C12H11F3N6 [No. 2] by r2SCAN+rVV10 => Bader partial charge averaged over C sites 0.71 e, Bader partial charge averaged over H sites 0.10 e, Bader partial charge averaged over N sites -1.27 e, Bader partial charge averaged over F sites -0.68 e
Ag2Pd3Y2 [No. 12] by r²SCAN => Bader partial charge averaged over Y sites 1.77 e, Bader partial charge averaged over Pd sites -0.86 e, Bader partial charge averaged over Ag sites -0.48 e
AlO6VW [No. 163] by r2SCAN+U => Bader partial charge averaged over Al sites 2.59 e, Bader partial charge averaged over V sites 2.05 e, Bader partial charge averaged over W sites 3.22 e, Bader partial charge averaged over O sites -1.31 e
Cs2Pb(SO4)2 [R-3m] by r²SCAN => Bader partial charge averaged over Cs sites 0.90 e, Bader partial charge averaged over Pb sites 1.59 e, Bader partial charge averaged over S sites 4.04 e, Bader partial charge averaged over O sites -1.43 e
CoGdSi [No. 129] by r²SCAN => Bader partial charge averaged over Gd sites 1.27 e, Bader partial charge averaged over Co sites -0.59 e, Bader partial charge averaged over Si sites -0.68 e
MnPt2Rh8 [No. 12] by r²SCAN => Bader partial charge averaged over Mn sites 0.91 e, Bader partial charge averaged over Rh sites -0.05 e, Bader partial charge averaged over Pt sites -0.27 e
Ba2Ge3MgPd4 [No. 115] by r²SCAN => Bader partial charge averaged over Ba sites 1.25 e, Bader partial charge averaged over Mg sites 1.48 e, Bader partial charge averaged over Pd sites -0.87 e, Bader partial charge averaged over Ge sites -0.17 e
AlPd5Ti4 [No. 47] by r²SCAN => Bader partial charge averaged over Ti sites 1.27 e, Bader partial charge averaged over Pd sites -1.27 e, Bader partial charge averaged over Al sites 1.27 e
La12Si5Bi [Immm] by r²SCAN => Bader partial charge averaged over La sites 0.85 e, Bader partial charge averaged over Si sites -1.67 e, Bader partial charge averaged over Bi sites -1.80 e
Ca3Au4Ga7 [C2/m] by r²SCAN => Bader partial charge averaged over Ca sites 1.41 e, Bader partial charge averaged over Au sites -1.24 e, Bader partial charge averaged over Ga sites 0.10 e
B7MoY3 [No. 63] by r²SCAN => Bader partial charge averaged over Y sites 1.65 e, Bader partial charge averaged over Mo sites 0.77 e, Bader partial charge averaged over B sites -0.82 e
LuCl3 [C2/m] by r2SCAN+rVV10 => Bader partial charge averaged over Lu sites 2.13 e, Bader partial charge averaged over Cl sites -0.71 e
KMgCrSe3 [P21/m] by r2SCAN+rVV10 => Bader partial charge averaged over K sites 0.82 e, Bader partial charge averaged over Mg sites 1.63 e, Bader partial charge averaged over Cr sites 1.24 e, Bader partial charge averaged over Se sites -1.23 e
Ge6Os7U4 [No. 229] by r²SCAN => Bader partial charge averaged over U sites 1.58 e, Bader partial charge averaged over Os sites -0.71 e, Bader partial charge averaged over Ge sites -0.22 e
AsNi2Si [No. 61] by r²SCAN => Bader partial charge averaged over Ni sites -0.16 e, Bader partial charge averaged over Si sites 0.49 e, Bader partial charge averaged over As sites -0.16 e
Cl6K2Ru [No. 12] by r2SCAN+rVV10 => Bader partial charge averaged over K sites 0.88 e, Bader partial charge averaged over Ru sites 1.42 e, Bader partial charge averaged over Cl sites -0.53 e
Co3SiY2 [No. 194] by r²SCAN => Bader partial charge averaged over Y sites 1.50 e, Bader partial charge averaged over Co sites -0.63 e, Bader partial charge averaged over Si sites -1.10 e
NbNi2ScSn2 [No. 31] by r²SCAN => Bader partial charge averaged over Sc sites 1.54 e, Bader partial charge averaged over Nb sites 1.17 e, Bader partial charge averaged over Ni sites -1.05 e, Bader partial charge averaged over Sn sites -0.30 e
Bi6O16P2Ti [No. 5] by r²SCAN => Bader partial charge averaged over Bi sites 2.01 e, Bader partial charge averaged over Ti sites 2.38 e, Bader partial charge averaged over P sites 3.85 e, Bader partial charge averaged over O sites -1.38 e
Ag3Ga2In [No. 59] by r²SCAN => Bader partial charge averaged over Ag sites -0.17 e, Bader partial charge averaged over In sites 0.34 e, Bader partial charge averaged over Ga sites 0.09 e
Cs2ScTe3 [Cmcm] by r2SCAN+rVV10 => Bader partial charge averaged over Cs sites 0.77 e, Bader partial charge averaged over Sc sites 1.64 e, Bader partial charge averaged over Te sites -1.06 e
Au2CaSr2 [No. 127] by r²SCAN => Bader partial charge averaged over Sr sites 1.29 e, Bader partial charge averaged over Ca sites 0.82 e, Bader partial charge averaged over Au sites -1.70 e
Bi4Pd15Pt [No. 123] by r²SCAN => Bader partial charge averaged over Pd sites -0.16 e, Bader partial charge averaged over Pt sites -0.31 e, Bader partial charge averaged over Bi sites 0.69 e
Eu4F10K [No. 87] by r²SCAN => Bader partial charge averaged over K sites 0.89 e, Bader partial charge averaged over Eu sites 1.87 e, Bader partial charge averaged over F sites -0.84 e